Crystal & Space group & Method & Remark & Magnetic moment per formula unit [μB] \\
\hline
Ca$_2$Ir$_9$B$_6$ & R-3m, No. 166 & r²SCAN & - & 0.00 \\
K$_2$MnCl$_4$Br$_2$ & I4/mmm, No. 139 & r2SCAN+rVV10 & another spin order may be lower & 3.00 \\
CsMn$_2$P$_2$ & I4/mmm, No. 139 & DFT-LDA & other calculations of this phase find no net moment & 3.46 \\
BiMnF$_6$ & P2$_1$, No. 4 & r2SCAN+U+rVV10 & the magnetic order is undecided & 4.0 \\
Bi$_3$Pt$_3$O$_{11}$ & Pn-3, No. 201 & r²SCAN & - & 0.00 \\
tetragonal CeCo9Ge4 & I4/mcm & r²SCAN & - & 13.93 \\
Hg$_2$CrO$_4$ & P2/c, No. 13 & r2SCAN+rVV10 & - & 0.00 \\
SrAl$_2$O$_4$ & P2$_1$, No. 4 & r2SCANh & - & 0.00 \\
CaMnRuSi$_2$ & I-4m2, No. 119 & HISS & another spin order may be lower & 3.09 \\
Co3Si & Pm-3m & r²SCAN & - & 4.51 \\
MnPt2Ni2 & C2/m & HISS & another spin order may be lower & 7.11 \\
NaVO$_2$ & R-3m, No. 166 & r²SCAN & - & 0.00 \\
AuF4 & Fdd2 & r²SCAN & - & 0.00 \\
ZnTl$_2$SiP$_4$ & I-42m, No. 121 & r²SCAN & - & 0.00 \\
VS & P-6m2, No. 187 & r²SCAN & - & 0.00 \\
LaRu3B2 & P6/mmm & r²SCAN & - & 0.00 \\
CrI$_2$ & C2/m, No. 12 & r2SCAN+rVV10 & - & 0.00 \\
CoPt$_2$Fe & P4/mmm, No. 123 & WC & - & 5.47 \\
AgTaO$_3$ & R-3, No. 148 & GGA-PBEsol & - & 0.00 \\
MgNi2(BO3)2 & Pnnm & r2SCAN+U & - & 0.00 \\
BaYCuSe3 & Cmcm & HSE & - & 0.00 \\
H$_4$NiO$_2$F$_2$ & C2/m, No. 12 & HSE12s & another spin order may be lower & 2.00 \\
BiGaS$_2$ & Fd-3m, No. 227 & r2SCAN+D4 & - & 0.00 \\
RuZn$_3$ & I4/mmm, No. 139 & r²SCAN & - & 0.00 \\
MnPd$_2$Ga & Fm-3m, No. 225 & r²SCAN & another spin order may be lower & 4.36 \\
Ti2SiB2 & P63/mmc & r²SCAN & - & 0.00 \\
monoclinic O6PaScSr2 & P21/c & r²SCAN & - & 0.00 \\
LaYCoCu & Amm2, No. 38 & r²SCAN & - & 0.45 \\
GaAlSiO4 & P63 & GGA-PBE & - & 0.00 \\
Y2W4Ni3C3 & C2/c & r²SCAN & - & 1.3 \\
KNiO$_2$ & I-42d, No. 122 & r2SCAN+U & - & 0.00 \\
B2Te3O12 & R-3m & HSE & - & 0.00 \\